Computed values

With r2SCAN+rVV10, we obtain for Bi3Te4 in R-3m a net magnetization of 0.0 μ_B/atom.

Calculations on UFeAs2 in P4/nmm with DFT (r2SCAN) yield a net magnetization of 0.0 μ_B/atom.